Computed values

S2 Sb5 Se5 [C2/m] | r2SCAN+rVV10 | computed band gap 0.00 eV
Cl6 I1 P1 [P-42_1m], at 8 gigapascals | DD-RSH-CAM | computed band gap 4.59 eV
Mo4 Ti3 [I4/mmm], +1.6% equibiaxial strain in (001), other strain components zero | HSE06 | computed band gap 0.00 eV
strontium hydroxyfluoride [Pmn2_1] | HSE06 | computed band gap 6.45 eV
Fe2 Si3 [P-4c2] | HSE06 | computed band gap 0.69 eV
S1 Se2 Te1 Zr8 [P2/m], SL with (m, n) = (2, 2) | HSE06 | computed band gap 0.00 eV
Cd1 Cs2 F4 [I4/mmm], with the lattice vectors of Cs2MnF4 | HSEsol | computed band gap 5.93 eV
Al1 B1 In2 N4 [Amm2] | HSE06 | computed band gap 1.71 eV
rhombohedral BTO, +0.75% strain applied along the [11-20] axis | optB88-vdW | computed band gap 2.31 eV; vs observed: BaTiO3 (perovskite): band gap = 3.2 eV (approximate, undoped)
Np2 Pa1 Rb3 S6 [C2/m] | HSE06 | computed band gap 0.00 eV
Fe2Rh5Ir2 [P-1] | r2SCAN | computed band gap 0.00 eV
Ba1 Br4 H2 [Fdd2] | HSE06 | computed band gap 5.46 eV
Ba1 Ge1 La1 Sn1 [Amm2] | HSE06 | computed band gap 0.00 eV
C3 Mo2 Tb2 [C2/m] | r2SCAN (remark: 4f levels left out) | computed band gap 0.00 eV
Hg1 Mg1 S2 [Cm] | HSE06 | computed band gap 2.04 eV
B1 Be3 Li1 O5 [P2_1] | HSE06 | computed band gap 8.48 eV
CsEuS2 [R-3m] | HSE06 | computed band gap 1.06 eV
Y4SiSe3 [I4/mmm] | r2SCAN | computed band gap 0.00 eV
Ge1 In2 Na2 Se6 [Cc] | r2SCAN+rVV10 | computed band gap 1.82 eV; vs observed: band gap = 2.47 eV (monoclinic)
MoIr2, (001) film, about 11 Å thick ({0001} on the underlying hexagonal axes) | HSE06 | computed band gap 0.00 eV
Ag2 Cl8 Cr1 Cs1 [P-1] | r2SCAN+U+rVV10 | computed band gap 0.46 eV
Cs1 S2 V1 [C2/c], (001)-oriented surface, 10.3 Å thick film | HSE06 | computed band gap 1.85 eV
cobalt phosphosulfide [Pbca] | r2SCAN | computed band gap 1.21 eV; vs observed: CoPS (pyrite-type derivative, tetragonal): band gap = 0.4 eV (298 K)
Ga4 Mg2 Sr1 [Immm] | r2SCAN | computed band gap 0.00 eV
MgNi4O8 [R-3m] | HSE06 | computed band gap 1.94 eV
Bi1 Cu3 Se4 [P-43m], with the lattice vectors of Cu3BiS4 | r2SCAN | computed band gap 0.00 eV
manganese orthogermanate, (010)-oriented film, thickness of about 14 Å, with substitution of the outermost Mn by Co | PBEsol+DMFT | computed band gap 2.40 eV
cobaltic oxide [I-4m2] | r2SCAN+U+rVV10 | computed band gap 1.46 eV; vs observed: Co2O3 (phase not stated): band gap = 1.8 eV (approximate value)
Cd1 Li2 Sn1 [Fm-3m] | HSE06 | computed band gap 0.00 eV
Na3La5Cl18 [P-6] | r2SCAN+rVV10 | computed band gap 4.35 eV
Rb2CdZn2O4 [C2/m] | r2SCAN | computed band gap 1.68 eV
GeSi5 [P3m1], -2.4% uniaxial strain along [11-20] | LDA | computed band gap 0.00 eV